First-principles data

Formula, Space group, Functional, Remark, Total magnetic moment per formula unit [μB]
HfV2H4, I41/a, DFT (r2SCAN), -, 0.00
Ti4Sn11MoO32, Fmmm, r2SCANh, the magnetic order is undecided, 2.00
KTh2O2, I4/mmm, r2SCAN+rVV10, the magnetic order is undecided, 0.68
CrWF6, R-3, DFT (r2SCAN), "doubtful: a missing or small moment may come from starting with too little spin, or none; other calculations of this phase find no net moment", 4.0
MgInBr3, Pnma, HSE06+D3, -, 0.00
FeCoSi2, P21/m, DFT (r2SCAN), -, 0.00
Th2N2Te, I4/mmm, r2SCANh, -, 0.00
Ga17O21N3, Cm, r2SCAN+rVV10, -, 0.00
Co3Ag3O4, R-3m, DFT (r2SCAN), not the ground state, 8.0
CoCO3, R-3c, DFT (LDA), in its own antiferromagnetic order, 0.00
Ba2CaMnSe4, P2_1/m, DFT (r2SCAN), -, 0.00
MnFeF6, P-3, hybrid DFT (HSE06), -, 2.33
Zr3TiN4, P-3m1, DFT (r2SCAN), -, 0.00
HgAsO3, P-31m, DFT (r2SCAN), -, 0.00
GeC3Cl, R32, DFT (r2SCAN), -, 0.00
Cu2InAlS4, I-4, hybrid DFT (HSE06), -, 0.00
LiMn(PO4)(OH), P-1, DFT (r2SCAN), -, 0.00
Re4Os4Ge3Si10, C2/c, DFT (r2SCAN), -, 0.00
Fe4NiGa5, P4/mmm, DFT (r2SCAN), another spin order may be lower, 8.25
Cu2CTe3, P3_121, r2SCAN+rVV10, -, 0.00
Ti2MnCo, Fm-3m, DFT (r2SCAN), -, 0.00
BaCu2SnTe4, Ama2, r2SCAN+rVV10, -, 0.00
BiTeS4, C2, r2SCAN+rVV10, -, 0.00
Cu2CoSiS4, Pmn2_1, DFT (r2SCAN), -, 0.00